DFT results

Crystal	Symmetry	System	Theory	Remark	Result
cubic gallium monophosphide	No. 216	N interstitial migration, zinc-blende, 1- charge state	r2SCAN	-	3D migration barrier 1.92 eV
tetragonal dipotassium tetrachloroplatinate	No. 123	K vacancy diffusion, ion charge: 1, path: the easiest	HSE06 on a learned potential's paths	-	E$_{mig}$ 0.51 eV
tetragonal YC2	I4/mmm	Y migration by the vacancy mechanism, path: the easiest	r2SCAN on a learned potential's paths	-	E$_{mig}$ 1.57 eV
hexagonal trisilicon tetranitride	No. 176	Ta interstitial migration, β-phase, 2+ charge state, unpaired electrons: 3	r2SCAN	-	E$_m$ along [0 0 1] 1.79 eV
indium monophosphide	-	Sb interstitial migration, zinc-blende, 3+ charge state	HSE06	-	3D migration barrier 0.92 eV
cubic scandium sesquioxide	No. 206	vacancy-mediated F diffusion on the O sublattice, bixbyite, 1+ charge state	r2SCAN	At the highest saddle the closed shell isn't the lowest electronic state	3D migration barrier 2.42 eV; energy of the highest saddle point for an impurity jump 2.16 eV
hexagonal moly disulfide	No. 194	Zr interstitial migration, bulk 2H, neutral charge state	HSE06	In r2SCAN a form with the displaced host atom further from the guest, or the host further rearranged, lies up to 0.3 eV below the lowest compact form	migration barrier within the (0 0 1) plane 1.30 eV
ZnSe	-	F migration by the interstitial mechanism, zinc-blende, charge -1	r2SCAN	this method missed its lab check	3D migration barrier 1.29 eV
monoclinic zirconium(IV) oxide	No. 14	W interstitial migration, monoclinic, 6+ charge state	HSE06	r2SCAN's barrier changed by -0.81 eV from the smaller supercell to the larger, so it may not be converged in the cell's size; The r2SCAN search in 96 sites also met a path whose top is at only about 2.0 eV	E$_m$ along [1 0 1] 2.23 eV
hexagonal tungsten(IV) selenide	No. 194	He interstitial migration, bulk 2H, neutral charge state	HSE06	-	migration barrier within the (0 0 1) plane 0.83 eV
boron monoarsenide	-	K interstitial migration, zinc-blende, 1+ charge state	RPA+ on r2SCAN's orbitals	r2SCAN's gap at that k-point is only 0.41 eV in one structure, and the RPA is unsure at small gaps; this method missed its lab check	3D migration barrier 1.26 eV
rhombohedral aluminum(III) oxide	No. 167	vacancy-mediated Be diffusion on the Al sublattice, corundum, 4- charge state	r2SCAN	The guest and the vacancy have formal charges of one sign, so they may repel, and be kept together only by the definition	migration barrier within the (0 0 1) plane 2.14 eV; energy of the highest saddle point for an impurity jump 1.08 eV; E$_m$ (3D, upper bound) 2.30 eV